Computed values

We ran r2SCAN+rVV10 on Ba2InSbAs (P2_1/m) and found that its states at the Fermi level is 0.51 per eV per atom. We ran DFT-r2SCAN on SrCaAu2P2 (P-3m1) and found that its states at the Fermi level is 0.045 per eV per atom.